Crystal, Space group, Theory, Result
GaIn4IrLa, P4/mmm, DFT (r2SCAN), field gradient Vzz (La) 1.53 ×10²¹ V/m²; field gradient's asymmetry (La) 0.00; quadrupole coupling size (La) 7.63 MHz; highest NQR line (La) 1.63 MHz; field gradient Vzz (In) 23.3 ×10²¹ V/m²; field gradient's asymmetry (In) 0.46
IrLa6Rh2Te3, C2/m, r²SCAN+rVV10, field gradient Vzz (Rh) -3.66 ×10²¹ V/m²; field gradient's asymmetry (Rh) 0.02
C2GaSTa4, P-6m2, DFT (r2SCAN), field gradient Vzz (Ga) -13.5 ×10²¹ V/m²; field gradient's asymmetry (Ga) 0.00; quadrupole coupling size (Ga) 55.8 MHz; highest NQR line (Ga) 27.9 MHz; field gradient Vzz (C) 0.29 ×10²¹ V/m²; field gradient's asymmetry (C) 0.00
Br4GdH2Y, P-6m2, r²SCAN+rVV10, field gradient Vzz (Gd) 9.44 ×10²¹ V/m²; field gradient's asymmetry (Gd) 0.00; quadrupole coupling size (Gd) 290 MHz; highest NQR line (Gd) 145 MHz; field gradient Vzz (Y) 4.60 ×10²¹ V/m²; field gradient's asymmetry (Y) 0.00
KRhPu2S4, Cmcm, DFT (r2SCAN), field gradient Vzz (K) -0.71 ×10²¹ V/m²; field gradient's asymmetry (K) 0.01; quadrupole coupling size (K) 1.03 MHz; highest NQR line (K) 0.517 MHz; field gradient Vzz (Rh) -7.27 ×10²¹ V/m²; field gradient's asymmetry (Rh) 0.85
ZrMnCoP2, I-4m2, DFT (r2SCAN), field gradient Vzz (Zr) -3.84 ×10²¹ V/m²; field gradient's asymmetry (Zr) 0.00; quadrupole coupling size (Zr) 16.4 MHz; highest NQR line (Zr) 4.91 MHz; field gradient Vzz (Mn) 0.35 ×10²¹ V/m²; field gradient's asymmetry (Mn) 0.00
TiV2B4, Immm, DFT (r2SCAN), field gradient Vzz (Ti) 1.03 ×10²¹ V/m²; field gradient's asymmetry (Ti) 0.56; quadrupole coupling size (Ti) 6.15 MHz; highest NQR line (Ti) 1.28 MHz; field gradient Vzz (V) 1.97 ×10²¹ V/m²; field gradient's asymmetry (V) 0.94
Al2FeHf2Ir2Mg, P-4m2, DFT (r2SCAN), field gradient Vzz (Mg) 0.22 ×10²¹ V/m²; field gradient's asymmetry (Mg) 0.00; quadrupole coupling size (Mg) 1.07 MHz; highest NQR line (Mg) 0.322 MHz; field gradient Vzz (Hf) -7.74 ×10²¹ V/m²
MnFe2I6Br2, P-3, r²SCAN+U+rVV10, field gradient Vzz (Mn) -0.17 ×10²¹ V/m²; field gradient's asymmetry (Mn) 0.00; quadrupole coupling size (Mn) 1.35 MHz; highest NQR line (Mn) 0.406 MHz; field gradient Vzz (Fe) -3.93 ×10²¹ V/m²; field gradient's asymmetry (Fe) 0.00
PtRuScZn, Pmmm, DFT (r2SCAN), field gradient Vzz (Sc) 0.80 ×10²¹ V/m²; field gradient's asymmetry (Sc) 0.78; quadrupole coupling size (Sc) 4.26 MHz; highest NQR line (Sc) 0.853 MHz; field gradient Vzz (Ru) -6.23 ×10²¹ V/m²
Rb2UOS3, Immm, r²SCAN+rVV10, field gradient Vzz (O) -2.03 ×10²¹ V/m²; field gradient's asymmetry (O) 0.93; quadrupole coupling size (O) 1.25 MHz; highest NQR line (O) 0.336 MHz
Sb2SrZn2, Amm2, r²SCAN+rVV10, field gradient Vzz (Sr) -3.57 ×10²¹ V/m²; field gradient's asymmetry (Sr) 0.05; quadrupole coupling size (Sr) 26.3 MHz; highest NQR line (Sr) 4.39 MHz
IrLaO6Sc, P-31c, DFT (r2SCAN), field gradient Vzz (La) -7.39 ×10²¹ V/m²; field gradient's asymmetry (La) 0.06; quadrupole coupling size (La) 36.8 MHz; highest NQR line (La) 7.88 MHz; field gradient Vzz (Sc) 1.65 ×10²¹ V/m²; field gradient's asymmetry (Sc) 0.08
MnRu3Sc2, P63/mmc, DFT (r2SCAN), field gradient Vzz (Sc) -0.07 ×10²¹ V/m²; field gradient's asymmetry (Sc) 0.40; quadrupole coupling size (Sc) 0.365 MHz; highest NQR line (Sc) 0.077 MHz; field gradient Vzz (Mn) -3.90 ×10²¹ V/m²; field gradient's asymmetry (Mn) 0.04
CaV3O7, Pnma, r²SCAN+U, field gradient Vzz (Ca) -2.41 ×10²¹ V/m²; field gradient's asymmetry (Ca) 0.95; quadrupole coupling size (Ca) 2.38 MHz; highest NQR line (Ca) 0.460 MHz
In6Mg12Ru, R-3, DFT (r2SCAN), field gradient Vzz (Ru) -2.65 ×10²¹ V/m²; field gradient's asymmetry (Ru) 0.00; quadrupole coupling size (Ru) 29.4 MHz; highest NQR line (Ru) 8.83 MHz; field gradient Vzz (In) -7.38 ×10²¹ V/m²; field gradient's asymmetry (In) 0.91
BaCaGa2Si2, P63/mmc, DFT (r2SCAN), field gradient Vzz (Si) -0.96 ×10²¹ V/m²; field gradient's asymmetry (Si) 0.00
SrVGe3, P63/mmc, DFT (r2SCAN), field gradient Vzz (Sr) 1.08 ×10²¹ V/m²; field gradient's asymmetry (Sr) 0.10; quadrupole coupling size (Sr) 7.95 MHz; highest NQR line (Sr) 1.32 MHz; field gradient Vzz (V) -2.27 ×10²¹ V/m²; field gradient's asymmetry (V) 0.07
Ca2RhSn6, Amm2, DFT (r2SCAN), field gradient Vzz (Rh) -4.31 ×10²¹ V/m²; field gradient's asymmetry (Rh) 0.33
Pd3SiY4, Pmm2, DFT (r2SCAN), field gradient Vzz (Si) -1.21 ×10²¹ V/m²; field gradient's asymmetry (Si) 0.63
Cd2FeNa3O6, C2/m, r²SCAN+U, field gradient Vzz (Cd) 7.94 ×10²¹ V/m²; field gradient's asymmetry (Cd) 0.24; field gradient Vzz (Fe) -1.58 ×10²¹ V/m²; field gradient's asymmetry (Fe) 0.09
CaF6K4, R-3c, DFT (r2SCAN), field gradient Vzz (Ca) 0.00 ×10²¹ V/m²; field gradient Vzz (F) -0.58 ×10²¹ V/m²; field gradient's asymmetry (F) 0.44
NiPd3Zn, C2/m, DFT (r2SCAN), field gradient Vzz (Ni) 1.69 ×10²¹ V/m²; field gradient's asymmetry (Ni) 0.05; quadrupole coupling size (Ni) 6.61 MHz; highest NQR line (Ni) 3.31 MHz; field gradient Vzz (Zn) 2.04 ×10²¹ V/m²; field gradient's asymmetry (Zn) 0.47
CsCuLa2S4, Cmcm, r²SCAN+rVV10, field gradient Vzz (Cs) -4.95 ×10²¹ V/m²; field gradient's asymmetry (Cs) 0.63; quadrupole coupling size (Cs) 0.411 MHz; highest NQR line (Cs) 0.084 MHz; field gradient Vzz (La) 1.71 ×10²¹ V/m²; field gradient's asymmetry (La) 0.07
Rh4Sc3Ta, P4/mmm, DFT (r2SCAN), field gradient Vzz (Ta) 2.41 ×10²¹ V/m²; field gradient's asymmetry (Ta) 0.00; quadrupole coupling size (Ta) 185 MHz; highest NQR line (Ta) 39.5 MHz
K2RaCl4, Cmcm, r²SCAN+rVV10, field gradient Vzz (K) -0.77 ×10²¹ V/m²; field gradient's asymmetry (K) 0.54; quadrupole coupling size (K) 1.13 MHz; highest NQR line (K) 0.590 MHz; field gradient Vzz (Ra) -19.4 ×10²¹ V/m²; field gradient's asymmetry (Ra) 0.76
Fe4Ga4La3, I-43m, DFT (r2SCAN), field gradient Vzz (Ga) -7.86 ×10²¹ V/m²; field gradient's asymmetry (Ga) 0.17; quadrupole coupling size (Ga) 32.5 MHz; highest NQR line (Ga) 16.3 MHz
Cd2O5Te, C2/c, DFT (r2SCAN), field gradient Vzz (Cd) 8.45 ×10²¹ V/m²; field gradient's asymmetry (Cd) 0.84; field gradient Vzz (Te) 22.2 ×10²¹ V/m²; field gradient's asymmetry (Te) 0.35
Mg2Pt2Y, I4/mmm, DFT (r2SCAN), field gradient Vzz (Y) 6.85 ×10²¹ V/m²; field gradient's asymmetry (Y) 0.00; field gradient Vzz (Mg) -0.35 ×10²¹ V/m²; field gradient's asymmetry (Mg) 0.00; quadrupole coupling size (Mg) 1.70 MHz; highest NQR line (Mg) 0.509 MHz
Cu3Se4Ti, P-43m, DFT (r2SCAN), field gradient Vzz (Cu) -0.68 ×10²¹ V/m²; field gradient's asymmetry (Cu) 0.00; quadrupole coupling size (Cu) 3.63 MHz; highest NQR line (Cu) 1.82 MHz; field gradient Vzz (Ti) 0.00 ×10²¹ V/m²; field gradient Vzz (Se) -13.5 ×10²¹ V/m²
AgGa2Sr, Cmcm, DFT (r2SCAN), field gradient Vzz (Ga) -4.46 ×10²¹ V/m²; field gradient's asymmetry (Ga) 0.42; quadrupole coupling size (Ga) 18.5 MHz; highest NQR line (Ga) 9.49 MHz
Ni4P2Ti, P42/mnm, DFT (r2SCAN), field gradient Vzz (Ti) -2.71 ×10²¹ V/m²; field gradient's asymmetry (Ti) 0.61; quadrupole coupling size (Ti) 16.2 MHz; highest NQR line (Ti) 3.33 MHz; field gradient Vzz (Ni) -2.78 ×10²¹ V/m²; field gradient's asymmetry (Ni) 0.54